Simulation summary

Task: estimate the r2SCAN+rVV10 result for CaSeO<sub>4</sub>·2H<sub>2</sub>O [C2/c, monoclinic].
Answer: constant-volume heat capacity at 50 K 35 J/(mol K), constant-volume heat capacity at 100 K 83 J/(mol K), constant-volume heat capacity at 200 K 144 J/(mol K), constant-volume heat capacity at 298 K 181 J/(mol K), constant-volume heat capacity at 600 K 232 J/(mol K) and constant-volume heat capacity at 1000 K 257 J/(mol K)

Q: What does PBEsol+DMFT give for Fe<sub>5</sub>B<sub>2</sub>Si [I4/mcm, tetragonal]?
A: The Sommerfeld constant is 74.736 mJ/(mol K²).

Q: What does r2SCAN give for Ga<sub>2</sub>ZnRh<sub>4</sub>Sc [P4/mmm, tetragonal]?
A: The convex hull distance ΔE<sub>hull</sub> is 0.0 meV atom⁻¹, the cohesive energy is 4.99 eV atom⁻¹, the DOS at E<sub>F</sub> is 0.19 per eV per atom, the unrenormalised electronic heat capacity coefficient is 3.52 mJ/(mol K²) and the density is 9.78 g/cm^3.

Q: What does r2SCAN give for AgNi<sub>2</sub>Y<sub>3</sub> [P4/mmm, tetragonal]?
A: The convex hull distance ΔE<sub>hull</sub> is 43 meV atom⁻¹, the cohesive energy is 4.40 eV atom⁻¹, the DOS at E<sub>F</sub> is 0.69 per eV per atom, the unrenormalised electronic heat capacity coefficient is 9.72 mJ/(mol K²) and the density is 6.59 g/cm^3.